First-principles data

Crystal; Symmetry; Case; Theory; E_vac − E_CBM [eV]; expt.
monoclinic Si₂Se₃S (100) surface; Cm, monoclinic; terminated by 2 Se over 2 Si, from the bulk band edges; hybrid DFT (HSE06); 3.28; -
Te₂As₂S; -; two-dimensional crystal, bilayer, 0° twist, Te atop As; sX-LDA; 4.24; -
monoclinic Bi₂Te₂Se (001) surface; P2₁/m, monoclinic; t_film = 11.9 Å; DFT (LDA); 4.33; -
α-MnC₂O₄·2H₂O (201̄) surface; -; terminated by MnC₂O₄ over 2 H, from the bulk band edges; hybrid DFT (HSE06); 2.53; -
K3Zr(SO4)F5·H2O; P21/c; (021) surface, ending in K over H, from the bulk band edges; DFT (r2SCAN); 0.93; -
monoclinic SrScAgTe₃ (100) surface; P2₁/m, monoclinic; t_film = 16.2 Å; DFT (r2SCAN); 4.58; -
rhombohedral BaNi₃V₂O₈(OH)₂ (011̄5) surface; R3̄m, rhombohedral; terminated by half a layer of Ni over 2 O and OH, from the bulk band edges; hybrid DFT (HSE06); 2.74; -
weberite-type Gd₃NbO₇ (001) surface; Cmcm, orthorhombic; terminated by 2 O over GdNb, from the bulk band edges; hybrid DFT (HSE06); 1.59; -
monoclinic MgZnSi₂O₆ (110) surface; C2/c, monoclinic; t_film = 12.9 Å; r²SCAN+rVV10; 3.30; -
corundum-type diindium trioxide (112̄0) surface; R3̄c, rhombohedral; t_film = 8.3 Å; PBEsol+D3; 5.71; In2O3 (Ia-3): surface electron affinity 4.5 eV
triclinic magnesium disulfate (MgS₂O₇); P1̄, triclinic; (011̄)-oriented surface, terminated by O over S and O, from the bulk band edges; hybrid DFT (HSE06); 2.70; -
monoclinic PoHgSe₂; C2/m, monoclinic; two-dimensional crystal, 2 layers thick; r²SCAN+D3(BJ); 4.07; -
2H-AuAlO₂ (101̄0) surface; -; terminated by AuO₂ over 2 Al, from the bulk band edges; DFT (r2SCAN); 4.19; -
orthorhombic KNa₂P (100) surface; Pmmn, orthorhombic; t_film = 9.8 Å; DFT (LDA); 3.08; -
BaBi6O4(PO4)4; P-1; (1-10) surface, ending in Bi over O, from the bulk band edges; DFT (r2SCAN); 2.45; -
rhombohedral Ba₂NiTeO₆ (112̄0) surface; R3̄m, rhombohedral; terminated by 2 O over Ba₂NiTeO₂, from the bulk band edges; r²SCAN+U; 3.09; -